{"formula": "BaAgP", "sg": "P63/mmc", "case": "free holes", "xc": "HSE06 with spin–orbit coupling", "highest power factor over relaxation time (300 K) [×10¹⁰ W/(m K² s)]": 5.4, "highest power factor over relaxation time (600 K) [×10¹⁰ W/(m K² s)]": 14, "highest power factor over relaxation time (900 K) [×10¹⁰ W/(m K² s)]": 25}
{"formula": "C3H11AlOSi", "sg": "C2/c", "xc": "r2SCAN+rVV10", "hole mass (along c) [m_e]": 2.0, "hole mass (along b) [m_e]": 20}
{"formula": "MgCoCrS4", "sg": "Imma", "xc": "r²SCAN", "density [g/cm³]": 3.53, "energy above competing phases [meV/atom]": 62, "cohesive energy [eV/atom]": 4.09}
{"formula": "CaMnGe3", "sg": "P63/mmc", "xc": "r²SCAN", "field gradient Vzz (Ca) [×10²¹ V/m²]": 0.65, "field gradient's asymmetry (Ca)": 0.00, "quadrupole coupling size (Ca) [MHz]": 0.637, "highest NQR line (Ca) [MHz]": 0.137, "field gradient Vzz (Mn) [×10²¹ V/m²]": -2.12, "field gradient's asymmetry (Mn)": 0.00}